Calculated properties

When SrMg2Ge [P4/nmm] is calculated with DFT (r2SCAN), the plasma frequency is 3.01 eV, the rms Fermi velocity is 7.97 ×10⁵ m/s, the resistivity times mean free path is 43.8 ×10⁻¹⁶ Ω m², the lowest plasma frequency is 0.86 eV, the highest plasma frequency is 3.63 eV and the resistivity times mean free path along best axis is 30.0 ×10⁻¹⁶ Ω m².
We ran DFT (r2SCAN) on As1 Ta3 Te3 [P63/m, #176] and found that its plasma frequency is 1.74 eV, its rms Fermi velocity is 3.47 ×10⁵ m/s, its resistivity times mean free path is 57.9 ×10⁻¹⁶ Ω m², its lowest plasma frequency is 1.42 eV, its highest plasma frequency is 2.25 eV and its resistivity times mean free path along best axis is 34.5 ×10⁻¹⁶ Ω m².
We ran DFT (r2SCAN) on Ag1 C1 La2 Ni1 [P4/mmm, #123] and found that its plasma frequency is 4.14 eV, its rms Fermi velocity is 4.10 ×10⁵ m/s, its resistivity times mean free path is 12.6 ×10⁻¹⁶ Ω m², its lowest plasma frequency is 3.45 eV, its highest plasma frequency is 5.26 eV and its resistivity times mean free path along best axis is 7.88 ×10⁻¹⁶ Ω m².
We ran DFT (r2SCAN) on B4 Fe2 Nb1 [Immm, #71] and found that its plasma frequency is 3.13 eV, its rms Fermi velocity is 3.20 ×10⁵ m/s, its resistivity times mean free path is 17.0 ×10⁻¹⁶ Ω m², its lowest plasma frequency is 2.96 eV, its highest plasma frequency is 3.44 eV and its resistivity times mean free path along best axis is 14.1 ×10⁻¹⁶ Ω m².
When Ge1 Ru2 Si1 [P4/mmm, #123] is calculated with DFT (r2SCAN), the plasma frequency is 6.23 eV, the rms Fermi velocity is 11.5 ×10⁵ m/s, the resistivity times mean free path is 15.0 ×10⁻¹⁶ Ω m², the lowest plasma frequency is 6.21 eV, the highest plasma frequency is 6.25 eV and the resistivity times mean free path along best axis is 14.9 ×10⁻¹⁶ Ω m².
When LaNiIrGa2 [P4/nmm] is calculated with DFT (r2SCAN), the plasma frequency is 3.66 eV, the rms Fermi velocity is 4.22 ×10⁵ m/s, the resistivity times mean free path is 16.5 ×10⁻¹⁶ Ω m², the lowest plasma frequency is 2.96 eV, the highest plasma frequency is 3.96 eV and the resistivity times mean free path along best axis is 14.2 ×10⁻¹⁶ Ω m².
We ran DFT (r2SCAN) on Li1 Mg1 Pt1 Sb1 [F-43m, #216] and found that its plasma frequency is 2.56 eV, its rms Fermi velocity is 6.94 ×10⁵ m/s and its resistivity times mean free path is 56.5 ×10⁻¹⁶ Ω m².
When Pd3 Pt2 Ta2 [C2/m, #12] is calculated with DFT (r2SCAN), the plasma frequency is 3.49 eV, the rms Fermi velocity is 3.99 ×10⁵ m/s, the resistivity times mean free path is 17.9 ×10⁻¹⁶ Ω m², the lowest plasma frequency is 2.63 eV, the highest plasma frequency is 4.09 eV and the resistivity times mean free path along best axis is 12.2 ×10⁻¹⁶ Ω m².
We ran DFT (r2SCAN) on As4 Co1 Cu3 La2 [P-4m2, #115] and found that its plasma frequency is 3.23 eV, its rms Fermi velocity is 4.48 ×10⁵ m/s, its resistivity times mean free path is 28.0 ×10⁻¹⁶ Ω m², its lowest plasma frequency is 1.16 eV, its highest plasma frequency is 3.87 eV and its resistivity times mean free path along best axis is 20.4 ×10⁻¹⁶ Ω m².
We ran r²SCAN+rVV10 on Bi4 Ca1 [C2/c, #15] and found that its plasma frequency is 3.42 eV, its rms Fermi velocity is 5.82 ×10⁵ m/s, its resistivity times mean free path is 26.7 ×10⁻¹⁶ Ω m², its lowest plasma frequency is 3.20 eV, its highest plasma frequency is 3.59 eV and its resistivity times mean free path along best axis is 24.2 ×10⁻¹⁶ Ω m².
When Ba1 In2 Mg6 [P4/mmm, #123] is calculated with DFT (r2SCAN), the plasma frequency is 4.96 eV, the rms Fermi velocity is 8.29 ×10⁵ m/s, the resistivity times mean free path is 17.3 ×10⁻¹⁶ Ω m², the lowest plasma frequency is 4.78 eV, the highest plasma frequency is 5.31 eV and the resistivity times mean free path along best axis is 15.9 ×10⁻¹⁶ Ω m².
When B2 In1 Ir3 [Pmma, #51] is calculated with DFT (r2SCAN), the plasma frequency is 4.17 eV, the rms Fermi velocity is 5.46 ×10⁵ m/s, the resistivity times mean free path is 16.5 ×10⁻¹⁶ Ω m², the lowest plasma frequency is 2.63 eV, the highest plasma frequency is 5.24 eV and the resistivity times mean free path along best axis is 10.6 ×10⁻¹⁶ Ω m².